Calculations on Mg4Pd5Sn4 [P-43m] with PBEsol yield a unit cell volume of 250.9 Å³, a number of formula units Z of 1 and a volume per atom of 19.30 Å³.
With PET-OMAD-S (machine-learned potential), we obtain for Sr2TiPbO6 [P4/mmm] a unit cell volume (Z = 1) of 134.2 Å³.
With r²SCAN+D3(BJ), we obtain for TaNb3Pt [Cmmm] a unit cell volume (Z = 4) of 342.4 Å³.
Calculations on Ta2WC2 [P4/nmm] with r2SCAN yield a unit cell volume of 121.8 Å³ and a number of atoms in the cell of 10.
With MS2, we obtain for monoclinic Rb3Ta2AsS11 [Cc] a unit cell volume (Z = 4) of 1842 Å³ and a volume per atom of 27.09 Å³.
With r2SCAN, we obtain for Heusler Fe2TiSn [Fm-3m] a unit cell volume of 230.7 Å³ and a number of formula units Z of 4.
Calculations on orthorhombic Mn4CoGe4 [Pmm2] with r2SCAN yield a unit cell volume (Z = 1) of 138.6 Å³.
With MACE-MPA-0 (machine-learned potential), we obtain for tetragonal Zr3Ti2Cu [P4/mmm] a unit cell volume (Z = 1) of 115.9 Å³ and a volume per atom of 19.31 Å³.
With r²SCANh, we obtain for B19 TiPt [Pmma] a unit cell volume of 61.48 Å³, a number of atoms in the cell of 4 and a volume per atom of 15.37 Å³.
Calculations on rhombohedral RaPbCl6 [R-3] with PET-MAD-S 1.6 (machine-learned potential) yield a unit cell volume (hexagonal axes, Z = 3) of 691.8 Å³ and a volume per atom of 28.83 Å³.
With r2SCAN, we obtain for 15R-SiC [R3m] a unit cell volume (hexagonal axes) of 309.6 Å³ and a number of atoms in the cell of 30.
With BEEF-vdW, we obtain for orthorhombic Hf2TeSe [Imma] a unit cell volume of 398.5 Å³ and a number of formula units Z of 4.